First-principles data

r2SCAN meta-GGA predicts that Ga3AlN3P (Imm2) (Cm order with 42% unlike pairs) has a density of 4.845 g/cm³, a mean distance to the nearest neighbour of 1.998 Å, a lattice constant a of 6.678 Å, a lattice constant b of 6.706 Å and a lattice constant c of 9.465 Å.
r²SCAN+rVV10 predicts that non-crystalline silver-germanium-arsenic-selenium (5 at.% Ag, 23 at.% Ge, 35 at.% As and 37 at.% Se) (remark: a learned potential made the glass) has a density of 4.90 g/cm³.
r²SCAN+U predicts that monoclinic MoRaO$_4$ (P2$_1$/c) has a density of 6.67 g/cm³ and an energy above competing phases of 64 meV/atom.
r2SCAN meta-GGA gives trigonal ordered Hf$_{0.5}$Zr$_{1.5}$C (P-3m1) a density of 7.69 g/cm³, an energy above competing phases of 54 meV/atom, a cohesive energy of 7.15 eV/atom and a states at Fermi level of 0.55 per eV per atom.
Experiment gives Ba (Im-3m) a density of 3.595 g/cm³ (293 K) and a cohesive energy of 42.5 kcal/mol. r2SCAN meta-GGA gives bcc Ba a density of 3.50 g/cm³, an energy above competing phases of 0 meV/atom and a cohesive energy of 2.03 eV/atom.
r²SCAN+rVV10 predicts that orthorhombic Al$_3$BiTe$_3$ (Cmc2$_1$) has a density of 4.99 g/cm³ and a cohesive energy of 3.40 eV/atom.
r2SCAN meta-GGA predicts that non-crystalline W$_5$B$_4$N (remark: a learned potential made the glass) has a density of 14.2 g/cm³.
r²SCAN+rVV10 gives tetragonal TlNa$_7$Cl$_8$ (P4/mmm) a density of 2.85 g/cm³, an energy above competing phases of 49 meV/atom and a cohesive energy of 3.28 eV/atom.
r2SCAN meta-GGA gives BeSnAsP (Cc) a density of 4.61 g/cm³, an energy above competing phases of 5 meV/atom and a cohesive energy of 3.60 eV/atom.
r2SCAN meta-GGA gives Si3Tc2Zn (P4/nmm) a density of 7.24 g/cm³, an energy above competing phases of 63 meV/atom, a cohesive energy of 5.08 eV/atom and a states at Fermi level of 0.45 per eV per atom.
r2SCAN meta-GGA predicts that trigonal Zn$_5$PbSe$_4$Te$_2$ (P3m1) has a density of 5.660 g/cm³, a mean distance to the nearest neighbour of 2.537 Å, a lattice constant a of 4.160 Å, a lattice constant c of 21.64 Å and a mean distance from the Zn site to its 4 nearest neighbours of 2.536 Å.
r²SCAN+rVV10 predicts that amorphous Si29Ag8S63 (remark: a learned potential made the glass) has a density of 2.595 g/cm³, a Young's modulus of 28.3 GPa, a mean coordination of 2.90, a mean bond length of 2.230 Å and a formation energy of -0.526 eV/atom.
r²SCAN+rVV10 gives orthorhombic CaLiSb (Pnma) a density of 3.85 g/cm³, an energy above competing phases of -90 meV/atom and a cohesive energy of 3.32 eV/atom.
r²SCAN+rVV10 gives amorphous Al49Si33B18 oxynitride with 39% N (remark: a learned potential made the glass) a density of 2.837 g/cm³, a Young's modulus of 156.978 GPa, a mean coordination of the cations of 4.004, a mean bond length of 1.735 Å and a formation energy of -2.216 eV/atom.
r²SCAN+rVV10 gives non-crystalline Hf$_{16.4}$La$_{13.9}$Zr$_{5.3}$O$_{64.3}$ (remark: a learned potential made the glass) a density of 7.526 g/cm³, a Young's modulus of 115.842 GPa, a mean coordination of the cations of 6.586, a mean bond length of 2.275 Å and a formation energy of -3.760 eV/atom.
r2SCAN meta-GGA predicts that monoclinic Zn$_3$AsON$_3$ (Cm) has a density of 5.89 g/cm³, an energy above competing phases of 23 meV/atom and a cohesive energy of 3.52 eV/atom.